1. Cl₄SeW in No. 2: PET-OMAD-S+D3(BJ) (machine-learned potential) cell volume V 282.9 Å³, number of atoms in the cell 12, volume per atom 23.57 Å³
2. W12TaMo in P-1: EAM (force field) unit cell volume 223.7 Å³, number of atoms in the cell 14
3. I₆PbPd in No. 166: DFT-PBEsol unit cell volume (hexagonal axes, Z = 3) 959.9 Å³
4. S₂ScTl in No. 194: DFT-HSE06 volume of the conventional unit cell (Z = 2) 188.1 Å³
5. rock-salt HgS in No. 225: DFT-r2SCAN cell volume (Z = 4) 169.1 Å³
6. B₂BaRh₂ in No. 139: DFT-r2SCAN volume of the conventional unit cell (Z = 2) 174.8 Å³, volume per atom 17.48 Å³
7. BiP₂S₆Tl in No. 4: r2SCAN+rVV10 unit cell volume (20 atoms) 476.4 Å³
8. Co₅IrNb₂ in No. 139: DFT-r2SCAN volume of the unit cell 197.3 Å³, number of atoms in the cell 16
9. zinc-blende CdTe in No. 216: MS2 conventional cell volume 275.4 Å³, number of atoms in the cell 8
10. BaFPRh in No. 129: DFT-PBE cell volume 159.0 Å³, number of formula units Z 2
11. AlN₃Sc₂ in No. 119: vdW-DF-cx volume of the conventional unit cell (Z = 2) 156.8 Å³
12. H₂PdPt₂ in No. 164: DFT-r2SCAN unit cell volume 53.65 Å³, number of formula units Z 1
13. LiNbOsSn in No. 216: optB88-vdW unit cell volume (Z = 4) 258.7 Å³
14. Nb₃Pt₄ in No. 139: DFT-PBEsol cell volume (14 atoms) 227.3 Å³
15. CoFeNbSi in No. 216: DFT-HSE06 cell volume 198.7 Å³, number of formula units Z 4
16. gamma-Bi₂O₆W: r2SCAN0 unit-cell volume (36 atoms) 493.6 Å³
17. Ge₄Sn in No. 12: DFT-PBEsol unit-cell volume (20 atoms) 501.3 Å³, volume per atom 25.07 Å³
18. O₁₈Pb₅SnTi₆ in No. 99: DFT-HSE06 cell volume (30 atoms) 407.4 Å³
19. Hf2GeN4 in I-42d: DFT-PBEsol unit cell volume (28 atoms) 352.2 Å³
20. defect chalcopyrite CdGa₂S₄ in No. 82: DFT-PBE unit-cell volume (Z = 2) 329.5 Å³
21. simple cubic Bi: PET-MAD-S 1.6 (machine-learned potential) unit cell volume (1 atom) 34.45 Å³
22. zinc-blende GeSi: DFT-PBEsol unit cell volume 170.0 Å³, number of atoms in the cell 8
23. FeSiU in No. 62: DFT-r2SCAN unit cell volume 180.3 Å³, number of formula units Z 4
24. La2Ir4Ge3Sb in P-4m2: DFT-r2SCAN cell volume (10 atoms) 194.4 Å³
25. Pt₃Ta in No. 69: DFT-HSE06 unit cell volume (16 atoms) 247.5 Å³
26. K2NbSe2 in R3m: r2SCAN+rVV10 cell volume (hexagonal axes, 15 atoms) 420.2 Å³, volume per atom 28.01 Å³
27. Ge₃Ti₃V₂ in No. 193: DFT-r2SCAN cell volume 242.2 Å³, number of formula units Z 2
28. HfOTi in No. 156: MACE-MPA-0 (machine-learned potential) volume of the unit cell (Z = 1) 41.72 Å³, volume per atom 13.91 Å³
29. CaAu2Se2 in P-3m1: OFR2 volume of the conventional unit cell (Z = 1) 117.9 Å³
30. Ga₂PtRu in No. 225: LAK cell volume 232.2 Å³, number of formula units Z 4
31. C₂Ge₂PbSi₃ in No. 156: MACE-MPA-0 (machine-learned potential) cell volume 134.9 Å³, number of formula units Z 1
32. Nb₃S₈Ta in No. 44: r2SCAN+D3(BJ) volume of the unit cell 459.5 Å³, number of atoms in the cell 24